Computed values

ordered CdSnSb0.5P1.5 (C2, monoclinic), vacancy on the P sublattice, site 2b at 0 0.77 0.5 by r2SCAN+rVV10 with HSE06 band edges (remark: further charges may be stable) => unpaired-spin count for q = 0 1, unpaired-spin count for q = -1 0.00
Tl2(IO3)3 (P-1, triclinic), Cl incorporated on the O sublattice, site 2i at 0.41 0.2 0.41 by r2SCAN with HSE06 band edges => unpaired-spin count for q = +1 0.00, unpaired-spin count for q = 0 1, unpaired-spin count for q = -1 0.00
MoS2 (P63/mmc, hexagonal), N incorporated on the S sublattice by r2SCAN+rVV10 with HSE06 band edges (remark: The perfect crystal gains by a distortion that a defect or a carrier set off in another calculation, so it is probably unstable at 0 K, and these numbers are for the undistorted form) => unpaired-spin count for q = 0 1, unpaired-spin count for q = -1 0.00
geikielite (MgTiO3) (R-3, rhombohedral), Al incorporated on the Ti sublattice by r2SCAN with HSE06 band edges => unpaired-spin count for q = +2 1, unpaired-spin count for q = +1 0.00, unpaired-spin count for q = 0 1, unpaired-spin count for q = -1 0.00